Calculations on TiCu3 [Fm-3m] with r2SCAN+D3(BJ) yield a computed band-gap energy of 0.00 eV.

Calculations on KMn(CN)3 [P21/c] with r2SCAN meta-GGA yield a magnetic moment of 0.25 Bohr magnetons per atom.

With HSE06 hybrid DFT, we obtain for PdRh2Pt [I-4m2] a density of states within about 0.2 eV of the Fermi energy of 1.106 states/eV per atom and an average electron speed at the Fermi level of 3.980 10⁵ m/s.

Calculations on W2ZnO4 [Fd-3m] with DFT (PBEsol) (remark: without LO-TO splitting) yield a maximum zone-center phonon frequency (no LO-TO splitting) of 754 1/cm.

With r2SCAN+rVV10, we obtain for CsCuZrBr6 [C2] an a-axis electron effective mass of 2.0 m_e and a conduction-band effective mass along b of 4.0 m_e.

Calculations on Fe4RhIr [C2/m] with r2SCAN meta-GGA yield a 44 component of the elastic stiffness tensor in Voigt notation of 123 GPa, a 55 component of the elastic stiffness tensor in Voigt notation of 108 GPa, a 66 component of the elastic stiffness tensor in Voigt notation of 130 GPa, a 15 component of the elastic stiffness tensor in Voigt notation of -34.5 GPa, a 25 component of the elastic stiffness tensor in Voigt notation of 2.7 GPa and a 35 component of the elastic stiffness tensor in Voigt notation of 28.6 GPa.

With r2SCAN meta-GGA, we obtain for CoAs2 [Pbca] an electron DOS effective mass of 2.7 m_e, a N_C (300 K) of 1.1e+20 per cm³, a splitting between the lowest and second-lowest conduction bands of 0.00 eV, a hole effective mass of 0.84 m_e, a density of states effective mass of holes of 1.4 m_e and an effective valence band density of states (300 K) of 4.2e+19 per cm³.

Calculations on Ba2Ag4AuGa3 [P-4m2] with r2SCAN meta-GGA yield a bulk resistivity times mean free path along the axis where the product is largest of 31.4 ×10⁻¹⁶ Ω m².

Calculations on Dy on Sr's site in Sr2CuGaO3S [P4/nmm] (site 2c at 0.25 0.25 0.18, in the growth that favours it most) with r2SCAN with HSE06 band edges yield a formation energy (E_F = E_g/2) of 1.47 eV.

With r2SCAN+rVV10 with HSE06 band edges, we obtain for the point defect Si_P in BaP3 [C2/m] (on the 4i (0.41, 0, 0.02) site) a charge-state transition level (0/+1) referenced to the VBM of 0.52 eV, a charge-state transition level (0/+1) under the CBM of 0.65 eV, a charge-state transition level (-1/0) referenced to the VBM of 0.61 eV and a charge-state transition level (-1/0) under the CBM of 0.56 eV.

With r2SCAN+rVV10 shifted to the HSE06 gap, we obtain for LiDyTe2 [P-3m1] a n(0) of 2.83, an optical dielectric constant of 8.03, an index of refraction n for 589 nm light of 3.37, a long-wavelength refractive-index anisotropy of 0.115, a birefringence value (Δn) at λ = 589 nm of 0.290 and a direct-transition absorption onset at α = 1 × 10⁴ cm⁻¹ of 2.37 eV.

With r2SCAN+U shifted to the HSE06 gap, we obtain for SrCoRuO6 [P312] a real part of the refractive index at 589 nm with the electric field perpendicular to c of 2.20 and an index of refraction along c at a wavelength of 589 nm of 2.54.